Calculations on In₂NAs (P4̄m2) with DFT (PBE) (remark: doubtful) yield an average electron speed at the Fermi level of 2.713 10⁵ m/s. With r2SCAN meta-GGA, we obtain for Hf3Pb2C2 (R-3m) a crystallographic density Dx of 12.15 g cm⁻³, an atomisation energy per atom of 6.39 eV atom⁻¹ and a total DOS at the Fermi energy of 0.65 per eV per atom. With PBEsol, we obtain for GaN: GaN with 2 N added, in charge state +1, structure b17563 a ΔE vs. initial structure of 0.10 eV. Calculations on Ca₂ZnH₆ (Fm3̄m) with r2SCAN meta-GGA yield a calculated Kane energy parameter of the lowest vertical band-to-band transition of 0.00 eV and a calculated absorption onset relative to the band gap of 0.86 eV.